DFT results

| formula | symmetry | system | theory | result |
|---|---|---|---|---|
| V3Mn8Al | P3m1 | - | r²SCAN | formation energy per atom 0.0 eV atom⁻¹ |
| MgTi2NiIr2Al2 | P-4m2 | - | r²SCAN | K_0 181 GPa |
| YMn2S4 | P-1 | - | r²SCAN | total magnetic moment per atom 0.0 Bohr magnetons per atom |
| La2Pd9Al16 | Immm | - | r²SCAN | La 5d partial density of states at the Fermi level per eV per La atom 0.55; La 4f partial density of states at the Fermi level per eV per La atom 0.070; Pd 4d partial density of states at the Fermi level per eV per Pd atom 0.12; Al 3p partial density of states at the Fermi level per eV per Al atom 0.22 |
| BaAg2CuF8 | I-4 | - | r²SCAN | K_0 62 GPa |
| SrLaMgTaO6 | Pc | V_O defect, site 2a at 0.0 0.48 0.79 | r2SCAN with HSE06 band edges | number of unpaired electrons in the +2 charge state 0.00; number of unpaired electrons in the +1 charge state 1; number of unpaired electrons in the 0 charge state 0.00; number of unpaired electrons in the -1 charge state 1 |
| TiSnO4 | Cmmm | mobile holes (h⁺) | r2SCAN with spin–orbit coupling | maximum power factor per unit relaxation time (PF/τ) at 300 K 5.3 ×10¹⁰ W/(m K² s); maximum power factor per unit relaxation time (PF/τ) at 600 K 15 ×10¹⁰ W/(m K² s); maximum power factor per unit relaxation time (PF/τ) at 900 K 27 ×10¹⁰ W/(m K² s) |
| Zr5TaRu4 | P4/mmm | 99Ru Mössbauer parameters | r²SCAN | mean IS (vs. metallic Ru) -0.04 mm/s |